{"compound": "CoAlGe", "space_group": "P4/nmm, tetragonal", "method": "r²SCAN", "modulus of elasticity in shear [GPa]": 80.3, "Young's modulus [GPa]": 201, "Poisson ratio (ν)": 0.25, "density [g/cm³]": 6.24, "inverse volume compressibility [GPa]": 131, "universal anisotropy factor A_U": 0.15}
{"compound": "Pnma PdSi(011) on P6/mmm SrAg5(10-10)", "method": "r2SCAN+rVV10", "work of separation W_sep [J/m2]": 2.23, "d_min (film–substrate) [Å]": 2.35, "work function difference (PdSi minus SrAg5) [eV]": 1.73}